We ran r²SCAN+rVV10 on AuZrTe2 (space group Amm2, #38) and found that its energy above hull is 88 meV/atom, its cohesive energy is 4.41 eV/atom, its states at Fermi level is 0.31 per eV per atom, its unenhanced Sommerfeld coefficient is 2.92 mJ/(mol K²), its density is 9.26 g/cm³ and its formation energy with spin-orbit coupling is -0.697 eV/atom. We ran PBEsol+DMFT on Co2PdPt5 (space group I4/mmm) (-1.2% uniaxial strain along [001]) and found that its electronic heat capacity coefficient γ is 192.00 mJ/(mol K²). When La6SnAs2Se3 (space group C2/m) is calculated with r²SCAN+rVV10, the energy above hull is 18 meV/atom, the cohesive energy is 5.52 eV/atom, the states at Fermi level is 0.35 per eV per atom, the unenhanced Sommerfeld coefficient is 9.8 mJ/(mol K²), the density is 6.20 g/cm³ and the formation energy with spin-orbit coupling is -1.930 eV/atom. We ran r²SCAN+U+rVV10 on Fr3Fe2Cl9 (space group P63/mmc) and found that its vibrational entropy (50 K) is 112 J/(mol K), its vibrational entropy (100 K) is 249 J/(mol K), its vibrational entropy (200 K) is 447 J/(mol K), its vibrational entropy (298 K) is 575 J/(mol K), its vibrational entropy (600 K) is 813 J/(mol K) and its vibrational entropy (1000 K) is 990 J/(mol K). We ran r²SCAN, harmonic on ThPdAl3 (space group I4mm, #107) (element: Al) and found that its ratio of the lowest phonon gap's upper edge to its lower (1 if there is no gap) by r2SCAN is 1.15, its zero-point energy by r2SCAN is 38.0 meV per atom, its vibrational entropy at 298 K by r2SCAN is 151.0 J/(mol K), its mean frequency of Al's vibrations by r2SCAN is 265 cm⁻¹, its mean force constant of Al by r2SCAN is 120 N/m and its root-mean-square displacement of Al along one axis at 0 K by r2SCAN is 0.0519 Å. We ran PBEsol+DMFT on the (100) surface of TiIn3 (space group I4/mmm) (4.2 Å film) and found that its electronic heat capacity coefficient γ is 14.656 mJ/(mol K²). We ran DFT-r2SCAN on Y6Ni2Al (space group Immm, #71) and found that its energy above hull is 0.0 meV/atom, its cohesive energy is 4.48 eV/atom, its states at Fermi level is 0.88 per eV per atom, its unenhanced Sommerfeld coefficient is 18.63 mJ/(mol K²) and its density is 4.98 g/cm³. We ran PBEsol+DMFT on MoIr (space group P4/mmm) and found that its electronic heat capacity coefficient γ is 2.552 mJ/(mol K²).